compound  space group  method  electrons per atom (filled shells, Ba 5p)  band centre from the Fermi level (filled shells, Ba 5p) [eV]  electrons per atom (filled shells, Y 4d)  band centre from the Fermi level (filled shells, Y 4d) [eV]  electrons per atom (filled shells, Pd 4d)  band centre from the Fermi level (filled shells, Pd 4d) [eV]
Ba₃O₉Pd₂Y  P6₃/mmc  r2SCAN  5.9  -11.00  1.4  -2.70  7.7  -4.07